First-principles data

r2SCAN run on Ge1 O4 Ru1 (Cmmm, #65) finished: unit cell volume = 120.3 Å³, number of formula units Z = 2
LDA run on As2 La6 Sb1 Te3 (C2/m, #12) finished: unit cell volume = 743.4 Å³, number of formula units Z = 2
r2SCAN run on Cd1 O7 Sn3 (P1̄, #2) finished: unit cell volume (Z = 2) = 265.5 Å³
r2SCAN run on Cl5 Fe4 H3 O3 (P1, #1) finished: unit cell volume = 231.3 Å³, number of formula units Z = 1, volume per atom = 15.42 Å³
rVV10 run on Ge1 S1 Se1 (P3̄m1, #164) finished: unit cell volume = 132.4 Å³, number of formula units Z = 2, volume per atom = 22.07 Å³
HSEsol run on C1 Ti4 (Pm3̄m, #221) finished: unit cell volume (Z = 1) = 72.76 Å³
r2SCAN run on Ni5 Rh4 (I4/mmm, #139) finished: unit cell volume = 220.0 Å³, number of formula units Z = 2, volume per atom = 12.22 Å³
HSEsol run on Mg3 O12 S2 Se1 (I4₁/amd, #141) finished: unit cell volume (72 atoms) = 749.5 Å³